hafnium disulphide (HfS$_2$) (space group P6$_3$/mmc, No. 194), electrons / r²SCAN+SOC / maximum PF/τ at room temperature: 15 ×10¹⁰ W/(m K² s) / maximum PF/τ at 600 K: 42 ×10¹⁰ W/(m K² s) / maximum PF/τ at 900 K: 79 ×10¹⁰ W/(m K² s)
MnAl$_2$S$_2$Se$_2$ (space group P1, No. 1) / PBEsol+SOC / highest spin moment of any atom: 4.264 μB / largest single-atom μ$_{orb}$ (magnitude): 0.010 μB
YAg$_2$Zn$_2$ (space group I4/mmm, No. 139), -2.4% biaxial strain in the (110) plane / r2SCAN / a: 4.097 Å / unit-cell parameter c: 11.14 Å / ρ$_{calc}$: 7.740 g cm⁻³ / nearest-neighbor distance averaged over all atoms: 2.605 Å / distance from silver to the closest atom in its first coordination shell: 2.596 Å / maximum first-shell Ag–neighbour separation r$_{max}$: 2.963 Å
Cd2Si2As3P (space group C2) / r2SCAN / mean Bader basin volume V$_{Bader}$ of Cd: 22.0 Å³ / mean Bader basin volume V$_{Bader}$ of Si: 12.4 Å³ / mean Bader basin volume V$_{Bader}$ of As: 29.5 Å³ / mean Bader basin volume V$_{Bader}$ of P: 28.4 Å³
Y2HfRh2 (space group P4/mbm) / r2SCAN / real dielectric function ε$_1$(633 nm): 3.0 / ε$_2$ at 633 nm: 18
Hf$_3$SnN$_2$ (space group P6$_3$/mmc, No. 194) / r2SCAN / unscreened Drude plasma energy: 3.85 eV / minimum unscreened plasma energy over polarizations: 3.50 eV / lowest plasmon frequency: 16.08 eV / quasi-static Q$_{LSPR}$ (−ε$_1$/ε$_2$) at 633 nm: 0.25 / fraction of incident sunlight absorbed by an opaque specimen: 39 % / VLT (10 nm film): 17 %
La$_3$Ga$_2$AlO$_9$ (space group P$\bar{3}$m1, No. 164) / r2SCAN (remark: has imaginary modes) / frequency of the most unstable phonon mode: -179 cm⁻¹ / highest phonon frequency ω$_{max}$: 798 cm⁻¹ / maximum ω$_{LO}$(Γ): 792 cm⁻¹
PdNiBr$_6$ (space group R$\bar{3}$, No. 148) / PBEsol (remark: not the ground state; doubtful) / elastic modulus C$_{44}$: 17.76 GPa / ν$_H$: 0.276 / polycrystalline P-wave velocity: 2.755 km s⁻¹ / v$_t$ (polycrystal): 1.532 km s⁻¹ / θ$_D$^el: 177.9 K
(CH8N5)(C4N5) (space group P21) / r2SCAN / calculated E$_g$: 3.59 eV
C$_2$H$_9$N$_4$O$_4$P (space group Cc, No. 9) / r²SCAN+rVV10 / number of electrons in occupied 2p states per C atom: 1.8 / carbon 2p band centre (filled states only, valence band top at zero): -6.01 eV / number of electrons in occupied 1s states per H atom: 0.5 / hydrogen 1s band centre (filled states only, valence band top at zero): -6.81 eV / number of electrons in occupied 3p states per P atom: 1.5 / phosphorus 3p band centre (filled states only, valence band top at zero): -5.17 eV
TaPdAu$_4$ (space group C2/m, No. 12) / r2SCAN / nearest-neighbour Au–Au distance: 2.77 Å / first-neighbor distance r(Pd–Au): 2.83 Å / first-neighbor distance r(Ta–Au): 2.85 Å
orthorhombic TiGe$_2$ (010) with a CsCl-type YAg (111) overlayer / r²SCAN+rVV10 / work of separation W$_{sep}$: 2.80 J/m² / smallest cross-interface atomic separation: 2.83 Å / contact potential difference (CPD): -2.06 eV